Calculated properties

ordered MgZr0.5Ti0.5 (P4mm, tetragonal)
functional: DFT (r2SCAN)
energy above the convex hull: 36 meV atom⁻¹
energy of cohesion: 3.43 eV atom⁻¹
density of states at the Fermi level: 0.54 per eV per atom
γ_band: 2.56 mJ/(mol K²)
ρ: 3.65 g/cc

Ni2Se (Cmcm, orthorhombic), ε_[001] = -2%, uniaxial
functional: PBEsol+DMFT
electronic specific heat coefficient: 11.481 mJ/(mol K²)

CrHf2Mn3 (R-3m, rhombohedral)
functional: PBEsol+DMFT
electronic specific heat coefficient: 35.586 mJ/(mol K²)

B6BrCs3H12S4 (P6_3mc, hexagonal)
functional: DFT (r2SCAN)
lattice vibrational entropy at 50 K: 94 J/(mol K)
lattice vibrational entropy at 100 K: 195 J/(mol K)
lattice vibrational entropy at 200 K: 343 J/(mol K)
lattice vibrational entropy at 298 K: 460 J/(mol K)
lattice vibrational entropy at 600 K: 741 J/(mol K)
lattice vibrational entropy at 1000 K: 1004 J/(mol K)

FeLa6Rh2 (P2_1/c, monoclinic)
functional: DFT (r2SCAN)
energy above the convex hull: 136 meV atom⁻¹
energy of cohesion: 4.64 eV atom⁻¹
density of states at the Fermi level: 0.82 per eV per atom
γ_band: 17.46 mJ/(mol K²)
ρ: 6.85 g/cc

HfZr3C2 (P-3m1)
functional: r2SCAN, harmonic, at constant volume
C_v (r2SCAN, harmonic, T = 298 K): 123.6 J/(mol K)

CsNb4O10 (P-1, triclinic)
functional: r2SCAN, harmonic
r2SCAN first phonon gap ω_top/ω_bottom (no gap = 1): 1.06
phonon zero-point energy computed with the r2SCAN functional: 64.0 meV atom⁻¹
vibrational contribution to the entropy at 298 K using the r²SCAN functional: 336 J/(mol K)

MgNiScZn (F-43m, cubic)
functional: DFT (r2SCAN)
energy above the convex hull: 78 meV atom⁻¹
energy of cohesion: 3.25 eV atom⁻¹
density of states at the Fermi level: 0.58 per eV per atom
γ_band: 5.44 mJ/(mol K²)
ρ: 5.01 g/cc